Calculated properties

r2SCAN+rVV10 gives amorphous Si-B-O-N (cation ratio Si:B = 84:16, N/(N+O) = 0.59) (remark: a learned potential made the glass) a longitudinal sound velocity of 8.88 km s⁻¹ and a transverse sound velocity v_t of 5.11 km s⁻¹.
r2SCAN+rVV10 gives amorphous Si-B-O-N (cation ratio Si:B = 76:24, N/(N+O) = 0.3) (remark: a learned potential made the glass) a longitudinal sound velocity of 6.82 km s⁻¹ and a transverse sound velocity v_t of 3.99 km s⁻¹.
Experimentally, Cu (Fm-3m) has a longitudinal speed of sound of 4.76 km/s (298 K, annealed), a transverse speed of sound of 2.33 km/s (293 K, ultrasonic) and a Debye temperature of 320 K (approximate, rounded value). vdW-DF3-opt2 gives fcc Cu a longitudinal sound velocity of 4.94 km s⁻¹, a v_T of 2.42 km s⁻¹ and a Debye temperature (Θ_D) of 350 K.
r2SCAN+rVV10 predicts that amorphous Si-B-Ba-O-N (cation ratio Si:B:Ba = 62:27:11, N/(N+O) = 0.19) (remark: a learned potential made the glass) has a longitudinal sound velocity of 5.48 km s⁻¹ and a transverse sound velocity v_t of 3.10 km s⁻¹.